1. Hf$_{5}$Ga$_{2}$N$_{3}$ [R$\bar{3}$m]: r2SCAN meta-GGA E$_{form}$ -1.34 eV atom⁻¹
2. CaIn2O4 [Fd-3m]: r2SCAN meta-GGA electron-phonon contribution to the band gap temperature coefficient at 300 K (fixed lattice) -0.55 meV/K, explicit (electron-phonon) part of the zero-point shift of E$_{g}$ -357 meV, phonon-induced band gap shift at 300 K (fixed lattice, including zero-point motion) -441 meV
3. SrMn2F6 [P-31m]: r2SCAN+U bulk modulus K 66 GPa
4. La2Co3CuGe4 [P-4m2]: r2SCAN meta-GGA density of states at the Fermi level 0.49 per eV per atom
5. Sc3MoB7 [Cmcm]: r2SCAN meta-GGA C$_{abs}$/V of a small sphere in water (400–700 nm) 13 μm²/μm³, C$_{abs}$/V of a small sphere in water (700–1350 nm) 5.9 μm²/μm³
6. InPS4 [I-4], (001) surface, ending in half a plane of In over 2 S, from the bulk band edges: r2SCAN meta-GGA surface ionization potential 6.83 eV
7. V$_{2}$Mg$_{3}$O$_{8}$(130) slab [Cmce], terminated by O (out of MgO$_{2}$) over MgO (out of MgVO), half a layer of O, V (out of MgVO), O, MgO (out of MgO$_{2}$) and O, from the bulk band edges: r2SCAN meta-GGA surface electron affinity 4.96 eV
8. C$_{4}$H$_{18}$B$_{10}$N$_{2}$ [C2/c]: r2SCAN+rVV10 elastic modulus c$_{44}$ 7.5 GPa, elastic modulus c$_{55}$ 9.7 GPa, elastic modulus c$_{66}$ 8.8 GPa, elastic modulus c$_{15}$ 0.4 GPa, elastic modulus c$_{25}$ 0.4 GPa, elastic modulus c$_{35}$ 5.8 GPa
9. TiFe$_{4}$Si$_{3}$ [P4/mmm], (001)-plane biaxial strain: +2%, cell clamped out of plane: DFT (PBEsol) density of states within about 0.2 eV of the Fermi energy 0.284 states/eV per atom, strain energy 15.26 meV atom⁻¹, mean biaxial stress (tension positive) 11.26 GPa
10. Eu$_{3}$LiO$_{4}$ [Pnma]: r2SCAN meta-GGA bulk modulus K 99 GPa
11. CoIrRuNb [Pmmm], at p = 6 GPa: DFT-LDA lowest zone-center optical phonon frequency (negative if imaginary) 151.6 1/cm
12. ZnCd$_{3}$Au$_{4}$ [Pmma]: r2SCAN meta-GGA root-mean-square band velocity at E$_{F}$ 13.32 10⁵ m/s, a-axis plasma frequency 8.47 eV, unscreened plasma frequency along b 8.20 eV, Drude plasma frequency for E ∥ c 7.36 eV